First-principles data

Calculations on Sc4Cu3Au (Im-3m) with PET-MAD-S 1.6 (machine-learned potential) (remark: doubtful: the cell and its end members may not have kept one structure) yield an enthalpy of mixing ΔH_mix from the Pm-3m end members ScAu and ScCu of 4.762 meV per atom.